Calculated properties

Formula & Symmetry & System & Theory & Remark & Result \\
\hline
Mn4Rh5Zn & P4/mmm & - & r2SCAN meta-GGA & - & bulk modulus 184 GPa \\
WO₂F & C2/c & - & r2SCAN+U & - & volume 15 Å³/atom \\
Na4ThS4 & C2/m & - & r2SCAN+rVV10 shifted to the HSE06 gap & - & refractive index at 589 nm (at 26° from c) 2.04; refractive index at 589 nm (along b) 2.13; refractive index at 589 nm (at 58° from a) 2.15 \\
Ga₉Rh₂Ba & P6/mmm & - & r2SCAN meta-GGA & - & mean Bader basin volume (Ba) 27.2 Å³; mean Bader basin volume (Rh) 19.0 Å³; mean Bader basin volume (Ga) 18.0 Å³ \\
SrBa₂B₆O₁₂ & R3̄c & - & HSE06 hybrid DFT & - & electronic permittivity 2.60; refractive index 1.61; birefringence 0.123; reflectance below the gap 0.055; electronic polarisability 23.1 Å³ per formula unit \\
K5U2O4F9 & C2/c & - & r2SCAN meta-GGA & - & calculated least direct gap with spin-orbit coupling 2.69 eV \\
OsBaGeO₆ & P312 & - & HSE06 hybrid DFT & - & calculated smallest direct gap 1.498 eV \\
C₅FeO₅ & C2/c & P = 1.5 GPa & HSE06+BSE & - & energy of the lowest bright exciton 2.569 eV \\
SnTl₃Br₆ & R3̄ & - & r2SCAN+rVV10 & - & volume 35 Å³/atom \\
Al₂Au₄Mn & I4/mmm & neutral missing Al atom, calculated in a cell of 28 atoms & N12 & doubtful & net spin moment of the cell 0.335 μB \\
Ba2Pt4Ga3Bi & P-4m2 & - & r2SCAN meta-GGA & - & mean Bader charge (Ba) 1.32 e; mean Bader charge (Pt) -1.09 e; mean Bader charge (Ga) 0.48 e; mean Bader charge (Bi) 0.31 e \\
Tl₂SiS₃ & P1̄ & Pb replacing Tl, crystallographic site 2i, (x, y, z) = (0.31, 0.26, 0.61) & r2SCAN+rVV10 with HSE06 band edges & - & emission width at 300 K (hole capture at charge 0) 0.38 eV \\
InAs(100) (F4̄3m) covered by BiOBr(001) (P4/nmm) & - & - & r2SCAN+rVV10 & - & work of separation 0.22 J/m²; shortest distance across 3.38 Å \\
CrPb₂O₄ & I4/mmm & constrained to the Ba₂CrO₄ lattice & DFT (PBEsol) & - & calculated band gap 0.0 eV \\
erbium(III) phosphate & I4₁/amd & - & AMSET (on r2SCAN's bands) & - & mobility of electrons in the photodiode 9.9 cm²/(V s); mobility of holes in the photodiode 3.3 cm²/(V s) \\
AlIn₃NP₃ & P3m1 & - & DFT (PBEsol) & - & energy of formation -0.1 eV/atom \\
PtFeTi₂Sb₂ & I4̄2d & - & r2SCAN shifted to the HSE06 gap & - & refractive index at 589 nm (across c) 6.25; refractive index at 589 nm (along c) 5.87 \\
WAc₂LiO₆ & P2₁/c & - & r2SCAN+U & - & field gradient Vzz (Li) 0.09 ×10²¹ V/m²; field gradient's asymmetry (Li) 0.41; quadrupole coupling size (Li) 0.087 MHz; highest NQR line (Li) 0.045 MHz; field gradient Vzz (Ac) -20.2 ×10²¹ V/m²; field gradient's asymmetry (Ac) 0.55 \\
CrCu₄Se₄ & I4̄2m & at a temperature of 300 K & r2SCAN meta-GGA & metallic, and in good metals electrons carry most of the heat; the lattice part leaves out scattering by electrons, so may be too high & lattice thermal conductivity within one 100 nm grain (a) 1.5 W/(m K); lattice thermal conductivity within one 100 nm grain (b) 1.5 W/(m K); lattice thermal conductivity within one 100 nm grain (c) 1.4 W/(m K) \\
Ir₅ZrSc₄ & P4/mmm & - & r2SCAN meta-GGA & - & interband ε2 (3 eV) 9.2; interband ε2 (5 eV) 18 \\
AgPt₅Ge & P4/mmm & - & r2SCAN meta-GGA & - & states at the Fermi level 0.67 per eV per atom \\
CrCuCaTe₃ & P2₁/m & - & r2SCAN+rVV10 & - & elastic constant (C11) 53.1 GPa; elastic constant (C12) 27.7 GPa; elastic constant (C13) 41.2 GPa; elastic constant (C22) 110 GPa; elastic constant (C23) 30.5 GPa; elastic constant (C33) 77.0 GPa \\
W2AlGe3 & P4mm & - & r2SCAN meta-GGA & - & interband ε2 (3 eV) 18; interband ε2 (5 eV) 19 \\
Hg₂GeSiP₄ & I4̄ & - & r2SCAN meta-GGA & - & field gradient Vzz (Ge) -0.38 ×10²¹ V/m²; field gradient's asymmetry (Ge) 0.00; quadrupole coupling size (Ge) 1.78 MHz; highest NQR line (Ge) 0.297 MHz; field gradient's asymmetry (Si) 0.00 \\